Simulation summary

| Formula | Symmetry | System | Method | Result |
|---|---|---|---|---|
| CaZnSe2 | R-3m | - | WC | wavenumber of the lowest-lying optical phonon at the Brillouin zone centre (negative if imaginary) 110.9 cm⁻¹ |
| chalcostibite CuSbS2 | Pnma | -2.4% uniaxial strain along [010] | GGA-PBEsol | wavenumber of the lowest-lying optical phonon at the Brillouin zone centre (negative if imaginary) 32.05 cm⁻¹ |
| V5Pt | Cmmm | - | MACE-MPA-0 (machine-learned potential) | wavenumber of the lowest-lying optical phonon at the Brillouin zone centre (negative if imaginary) 136.4 cm⁻¹ |
| BeZnSeTe | R3m | - | r²SCAN | wavenumber of the lowest-lying optical phonon at the Brillouin zone centre (negative if imaginary) 64.78 cm⁻¹; orientation-averaged phonon thermal conductivity at 300 K 20.64 W m-1 K-1; κ_lat ⊥ c at 300 K 21.92 W m-1 K-1; isotropic average of the lattice thermal conductivity tensor at 300 K in the absence of isotopic disorder 22.54 W m-1 K-1 |